According to r2SCAN, MgRh₃B (space group No. 44) has a lightness in the CIE L*a*b* color space of 84, a CIE a* of -1, a b* (CIELAB color) of 2 and a CIELAB chroma C* of 2. According to r2SCAN, Ti7Bi3 (space group C2/m) has a total magnetic moment per atom of 0.00 Bohr magnetons per atom. According to r²SCAN+rVV10, ZrHSI (space group No. 160) has a minimum Zr–H interatomic distance of 2.11 Å, a minimum Zr–S interatomic distance of 2.60 Å and a minimum H–I interatomic distance of 2.89 Å. At the r²SCAN+rVV10 shifted to the HSE06 gap level, Ca₂SiTe₄ (space group No. 62) shows a theoretical blueshift of the absorption onset from the bandgap of 0.48 eV, a direct absorption onset at α = 10 μm⁻¹ of 2.99 eV, an absorption coefficient at 589 nm from direct transitions of 0.00 per μm and an ideal solar cell efficiency for a 0.5 μm thick absorber with direct absorption only of 9.1 %. According to r2SCAN, CaRu2Ga3 (space group Cmcm) has a spectral width of the hyperbolic regime of 0.00 eV and an average interband dielectric loss factor ε″ over the 800–2500 nm band of 35. According to PBEsol+DMFT at 600 K with J = 0.5 eV and a fixed double counting, Sc₂TiCoPd₈ (space group No. 123) (j: 0.5, double counting: fixed, bands: pbesol, kelvin: 600) has a percentage of magnetic-ion-derived states at the poorer edge of the DMFT gap Eg, reported as 0 if Eg is zero or set by a wide band of 0.00 %. At the r2SCAN level, InSbSe (space group No. 8) (remark: signs depend on the cell's orientation) shows a frequency-doubling coefficient d33 of 26.6 pm/V, a frequency-doubling coefficient d31 of 19.4 pm/V, a frequency-doubling coefficient d32 of -17.2 pm/V, a frequency-doubling coefficient d13 of 13.4 pm/V, a frequency-doubling coefficient d12 of -0.86 pm/V and a frequency-doubling coefficient d11 of 0.79 pm/V. At the PBEsol level, MgZnO2 (space group C2/m) (+3% biaxial strain in the (001) plane) shows a me* of 0.25 m_0.